At the r2SCAN level, SrMg2PtSi (I4mm) shows a (ρλ)_max (worst transport axis) of 29.9 ×10⁻¹⁶ Ω m².
According to r2SCAN, VRhIr2 (Amm2) has a (ρλ)_max (worst transport axis) of 13.9 ×10⁻¹⁶ Ω m².
At the r²SCAN+U level, ZnCr3(SO4)6 (R3) shows a (ρλ)_max (worst transport axis) of 521 ×10⁻¹⁶ Ω m² and a degree of spin polarization of the current of 100 %.
At the r2SCAN level, Sc6Rh2Sn (Immm) shows a (ρλ)_max (worst transport axis) of 42.9 ×10⁻¹⁶ Ω m².
At the r2SCAN level, Sr2MnPt3Sb4 (P-4m2) shows a (ρλ)_max (worst transport axis) of 61.5 ×10⁻¹⁶ Ω m² and a degree of spin polarization of the current of 31 %.
According to r2SCAN, Sc2Mg3Pd4 (P-3m1) has a (ρλ)_max (worst transport axis) of 13.2 ×10⁻¹⁶ Ω m².
According to r2SCAN, HfRh2 (Pnma) has a (ρλ)_max (worst transport axis) of 28.1 ×10⁻¹⁶ Ω m².
According to r2SCAN, Pt4Ag7 (Cm) has a (ρλ)_max (worst transport axis) of 23.1 ×10⁻¹⁶ Ω m².